Simulation summary

When KOsF₆ (potassium hexafluoroosmate(V)) in R3̄, rhombohedral is calculated with r2SCAN meta-GGA, the energy above hull is 0.0 meV/atom, the cohesive energy is 4.19 eV/atom, the density is 4.87 g/cm³ and the formation energy with spin-orbit coupling is -2.409 eV/atom.

When Cs2AcBiS4 in P2/m is calculated with r2SCAN+rVV10, the energy above hull is 8 meV/atom, the cohesive energy is 4.09 eV/atom, the density is 5.33 g/cm³ and the formation energy with spin-orbit coupling is -1.510 eV/atom.

We ran r2SCAN+U on HgZnNi₂F₈ in Cmmm, orthorhombic and found that its energy above hull is 44 meV/atom, its density is 5.91 g/cm³ and its formation energy with spin-orbit coupling is -2.163 eV/atom.

We ran r2SCAN meta-GGA on HfO₂ (hafnia) in Pbca, orthorhombic and found that its energy above hull is 10 meV/atom, its cohesive energy is 7.81 eV/atom, its density is 10.09 g/cm³ and its formation energy with spin-orbit coupling is -3.787 eV/atom. In the lab, HfO2 (monoclinic, P21/c) shows a formation enthalpy of -1144.7 kJ/mol (298 K). In the lab, HfO2 (phase not stated) shows a cohesive energy of 7.815 eV per atom (heats of formation) and a density of 10.108 g/cm³ (X-ray diffraction).

When Co₂Fe₃P₆TeO₂₄ in P1, triclinic is calculated with r2SCAN+U, the energy above hull is 45 meV/atom, the density is 3.70 g/cm³ and the formation energy with spin-orbit coupling is -2.049 eV/atom.

We ran r2SCAN+rVV10 on FrRbI₂ in R3̄m, rhombohedral and found that its energy above hull is 32 meV/atom, its density is 4.33 g/cm³ and its formation energy with spin-orbit coupling is -1.683 eV/atom.

When C2H2O4·2H2O in P21/c is calculated with r2SCAN+rVV10, the energy above hull is 47 meV/atom, the cohesive energy is 4.41 eV/atom and the density is 1.83 g/cm³.

When BaSnO₃ (barium stannate) in Pnma, orthorhombic is calculated with r2SCAN meta-GGA, the energy above hull is 174 meV/atom, the cohesive energy is 5.05 eV/atom, the density is 5.52 g/cm³ and the formation energy with spin-orbit coupling is -2.285 eV/atom. Measurements on BaSnO3 (cubic, Pm-3m) find a density of 7.24 g/cm³ (298 K).

When FrAs₄O₆Br in P6/mmm, hexagonal is calculated with r2SCAN+rVV10, the energy above hull is 0.0 meV/atom, the density is 4.97 g/cm³ and the formation energy with spin-orbit coupling is -1.443 eV/atom.

When Lu₃AlO₆ in Cmc2₁, orthorhombic is calculated with r2SCAN meta-GGA, the energy above hull is 30 meV/atom, the cohesive energy is 7.07 eV/atom and the density is 8.75 g/cm³.

We ran r2SCAN+rVV10 on C₁₁H₉Cl₂N₃O₅ in P1̄, triclinic and found that its energy above hull is 477 meV/atom, its cohesive energy is 4.75 eV/atom and its density is 1.75 g/cm³.

We ran r2SCAN+U on Mn12O7F17 in P1 and found that its energy above hull is 52 meV/atom and its density is 4.35 g/cm³.

When FrNaF₂ in P4/nmm, tetragonal is calculated with r2SCAN meta-GGA, the energy above hull is 20 meV/atom, the density is 5.76 g/cm³ and the formation energy with spin-orbit coupling is -2.838 eV/atom.

When Ba2NBr in R-3m is calculated with r2SCAN+rVV10, the energy above hull is 7 meV/atom, the cohesive energy is 4.18 eV/atom and the density is 5.32 g/cm³.

When RbCa₂NpO₆ in R3, rhombohedral is calculated with r2SCAN meta-GGA, the energy above hull is 92 meV/atom, the cohesive energy is 5.49 eV/atom, the density is 5.06 g/cm³ and the formation energy with spin-orbit coupling is -2.895 eV/atom.

We ran r2SCAN meta-GGA on Ca₅MnP₄ in Cm, monoclinic and found that its energy above hull is 39 meV/atom, its cohesive energy is 3.93 eV/atom and its density is 2.60 g/cm³.

When V₄O₃F₉ in P1, triclinic is calculated with r2SCAN+U, the energy above hull is 3 meV/atom and the density is 3.52 g/cm³.

When C₂₀H₁₃N₃OS in P1̄, triclinic is calculated with r2SCAN+rVV10, the energy above hull is 297 meV/atom, the cohesive energy is 5.33 eV/atom and the density is 1.53 g/cm³.

When Ba2MgGa2P4 in C2/m is calculated with r2SCAN meta-GGA, the energy above hull is 72 meV/atom, the cohesive energy is 3.66 eV/atom and the density is 4.36 g/cm³.

We ran r2SCAN+rVV10 on W3MoTe4Se4 in P-6m2 and found that its energy above hull is 60 meV/atom, its cohesive energy is 4.69 eV/atom, its density is 8.86 g/cm³ and its formation energy with spin-orbit coupling is -0.330 eV/atom.

We ran r2SCAN+rVV10 on La2MgN2I2 in I4/mmm and found that its energy above hull is 8 meV/atom, its cohesive energy is 4.84 eV/atom, its density is 5.76 g/cm³ and its formation energy with spin-orbit coupling is -1.579 eV/atom.

We ran r2SCAN+rVV10 on SrCaAt₄ in P2/m, monoclinic and found that its energy above hull is 4 meV/atom, its density is 5.88 g/cm³ and its formation energy with spin-orbit coupling is -1.473 eV/atom.

We ran r2SCAN+rVV10 on NaSrInCl₆ in P3̄1c, trigonal and found that its energy above hull is 37 meV/atom, its cohesive energy is 3.58 eV/atom and its density is 2.97 g/cm³.

We ran r2SCAN+U on Li5Ni3Ti2O10 in P-1 and found that its energy above hull is 18 meV/atom and its density is 4.40 g/cm³.